Computed values

* MgNb₂MoH₄ (#123): PBEsol with the coupling to phonons Sommerfeld coefficient γ 9.47 mJ/(mol K²)
* RaPdCd (#189): PBEsol with the coupling to phonons Sommerfeld coefficient γ 3.75 mJ/(mol K²)
* Y₂Ru₂In (#127): PBEsol with the coupling to phonons Sommerfeld coefficient γ 10.12 mJ/(mol K²)
* Zr2Ti2Cu3 (P6/mmm): PBEsol with the coupling to phonons Sommerfeld coefficient γ 33.67 mJ/(mol K²)
* Ti₂NH (#166): PBEsol with the coupling to phonons Sommerfeld coefficient γ 4.46 mJ/(mol K²)
* Zr₆MoBi₂ (#189): PBEsol with the coupling to phonons Sommerfeld coefficient γ 19.39 mJ/(mol K²)
* Th₂Au (#140): PBEsol with the coupling to phonons Sommerfeld coefficient γ 16.67 mJ/(mol K²)
* RbReO₃ (#221): PBEsol with the coupling to phonons Sommerfeld coefficient γ 4.47 mJ/(mol K²)